Computed values

| formula | space group | functional | Ga 4p electron count per atom (filled states) | mean energy of the filled gallium 4p states measured from the Fermi level [eV] | Sn 5s electron count per atom (filled states) | mean energy of the filled tin 5s states measured from the Fermi level [eV] | Sn 5p electron count per atom (filled states) | mean energy of the filled tin 5p states measured from the Fermi level [eV] |
|---|---|---|---|---|---|---|---|---|
| Sn2GaLa | No. 123 | r2SCAN | 1.7 | -2.65 | 1.4 | -7.01 | 2.4 | -2.61 |